First-principles data

Crystal; Symmetry; Method; Result
YEr3Na4Se8; R-3m, #166; r2SCAN+rVV10; "m* of holes parallel to the (001) plane 0.53 m_0; mh* (∥ c) 3.0 m_0"
MoSbO5; P21/c; r2SCAN+U; "valence-band hole effective mass at an angle of 19° to a 9.8 m_0; b-axis hole effective mass 17 m_0; effective hole mass along a direction tilted 19° from the normal to the a–b plane 18 m_0"
Th3As2N2; C2/m, #12; DFT (r2SCAN); "hole effective mass mh* at 8° from [001] 0.33 m_0; b-axis hole effective mass 0.66 m_0; hole effective mass at 8° from the a* axis 1.1 m_0"
MnNa3H7; Fmm2, #42; DFT (r2SCAN); "b-axis hole effective mass 17 m_0; mh* (∥ c) 27 m_0"
InRaIO6; P312, #149; DFT (r2SCAN); "m* of holes parallel to the (001) plane 7.1 m_0; mh* (∥ c) 4.6 m_0"
MoKO2F3; Imma, #74; DFT (r2SCAN); m*h,a 1.5 m_0
RhKF4; C2/c, #15; DFT (r2SCAN); "b-axis hole effective mass 5.4 m_0; mh* (∥ c) 5.5 m_0; hole effective mass along a* 25 m_0"
K2HoErTe4; P2/m; r2SCAN+rVV10; "m*h,a 0.36 m_0; b-axis hole effective mass 0.36 m_0; out-of-plane hole effective mass (⊥ ab) 2.3 m_0"
SNAS (NbAl3Sr3Si2O14); -; DFT (r2SCAN); "m* of holes parallel to the (001) plane 34 m_0; mh* (∥ c) 1.5 m_0"
CrBaCsO4; P21/m, #11; r2SCAN+U; "b-axis hole effective mass 3.8 m_0; effective mass of holes in the [101] direction 21 m_0"
PdHgNa2F6; P1, #1; DFT (r2SCAN); "valence-band hole effective mass at an angle of 2° to a 5.0 m_0; effective mass of holes at 18° to the b-axis 45 m_0"
C10H13NO4; P-1, #2; r2SCAN+rVV10; "effective mass of holes at 8° to the b-axis 13 m_0; effective hole mass along a direction tilted 4° from the normal to the a–b plane 26 m_0"
Cs2TlBi; P21/m; r2SCAN+rVV10; "m*h (15° off [10−1]) 0.88 m_0; b-axis hole effective mass 1.2 m_0; m*h (7° off [101]) 2.0 m_0"
Sr3CoN3; P63/m; DFT (r2SCAN); "m* of holes parallel to the (001) plane 4.2 m_0; mh* (∥ c) 4.0 m_0"
CsCuS3; C2/c; r2SCAN+rVV10; "m*h (2° off [101]) 0.69 m_0; m*h (9° off [10−1]) 1.1 m_0; b-axis hole effective mass 4.9 m_0"
MgH2Cl2; C2/m; r2SCAN+rVV10; "hole effective mass at 16° from the a* axis 3.8 m_0; b-axis hole effective mass 3.8 m_0; hole effective mass mh* at 16° from [001] 4.7 m_0"
Cs5I3Br2; C2/m, #12; r2SCAN+rVV10; "b-axis hole effective mass 2.8 m_0; valence-band hole effective mass at an angle of 7° to a 3.4 m_0; effective hole mass along a direction tilted 7° from the normal to the a–b plane 17 m_0"
C15H10BrClO; P-1, #2; r2SCAN+rVV10; "m*h (16° off [110]) 4.3 m_0; hole effective mass at 23° from the a* axis 12 m_0; hole effective mass mh* at 5° from [001] 20 m_0"
Sn2MoF8; P-1; r2SCAN+U+rVV10; "m*h (14° off [10−1]) 2.2 m_0; m*h (21° off [01−1]) 4.3 m_0; m*h (14° off [111]) 15 m_0"
Lu2Ba3O5Se; P4/mmm, #123; DFT (r2SCAN); m* of holes parallel to the (001) plane 0.87 m_0
double perovskite BiNdSr2O6; -; DFT (r2SCAN); "b-axis hole effective mass 3.5 m_0; effective hole mass along a direction tilted 8° from the normal to the a–b plane 3.6 m_0; valence-band hole effective mass at an angle of 8° to a 4.8 m_0"
ScZnF5; C2/c, #15; DFT (r2SCAN); "hole effective mass along a* 1.4 m_0; b-axis hole effective mass 4.0 m_0; mh* (∥ c) 9.0 m_0"
PdBiKCl6; P312, #149; r2SCAN+rVV10; "m* of holes parallel to the (001) plane 16 m_0; mh* (∥ c) 24 m_0"
PuScCsBr6; C2, #5; r2SCAN+rVV10; m*h,a 31 m_0